Calculated properties

According to r²SCAN+rVV10, rhombohedral Ti₂AsTe₂ [R-3m] has an interband ε_2 at 0.5 eV of 15, an interband ε_2 at 0.75 eV of 15, an interband ε_2 at 1 eV of 10, an interband ε_2 at 1.25 eV of 16, an interband ε_2 at 1.5 eV of 16 and an interband ε_2 at 2 eV of 14.

According to r2SCAN, monoclinic SnAlPt₂Ba [P2₁/m] has an interband ε_2 at 0.5 eV of 73, an interband ε_2 at 0.75 eV of 46, an interband ε_2 at 1 eV of 32, an interband ε_2 at 1.25 eV of 27, an interband ε_2 at 1.5 eV of 21 and an interband ε_2 at 2 eV of 13.

At the r2SCAN level, MgAu12Al6 [R-3] shows an interband ε_2 at 0.5 eV of 143, an interband ε_2 at 0.75 eV of 88, an interband ε_2 at 1 eV of 53, an interband ε_2 at 1.25 eV of 38, an interband ε_2 at 1.5 eV of 25 and an interband ε_2 at 2 eV of 18.

According to r2SCAN, monoclinic In₂Pt₄Ba₃ [C2/m] has an interband ε_2 at 3 eV of 12 and an interband ε_2 at 5 eV of 4.8.